Simulation summary

| compound | space group | functional | result |
|---|---|---|---|
| Ga2 Mg1 Rh2 Y1 | P-3m1 | r²SCAN | unit cell volume 105.4 Å³; number of formula units Z 1; volume per atom 17.57 Å³ |
| Cu1 Ni2 Sn1 | Pmmn | GGA-PBEsol | unit cell volume 102.4 Å³; number of formula units Z 2; volume per atom 12.80 Å³ |
| Sn2PbSi3Ge6 | Cm | PET-OMAD-S (machine-learned potential) | unit cell volume 600.8 Å³; number of atoms in the cell 24 |
| TlGaF6 | Pmmm | optB86b-vdW | unit cell volume 96.32 Å³; number of atoms in the cell 8 |
| cubic BaTiO3 | - | r2SCAN+U+rVV10 | unit cell volume 63.30 Å³; number of formula units Z 1 |
| K4 Nb1 O12 Pa3 | Im-3m | r²SCAN | unit cell volume (40 atoms) 622.4 Å³; volume per atom 15.56 Å³ |
| K2LiMgH6 | Fm-3m | r²SCAN | unit cell volume (Z = 4) 513.6 Å³ |
| O8 Pb1 Si1 Zr2 | I-4m2 | GGA-PBEsol | unit cell volume 297.6 Å³; number of formula units Z 2; volume per atom 12.40 Å³ |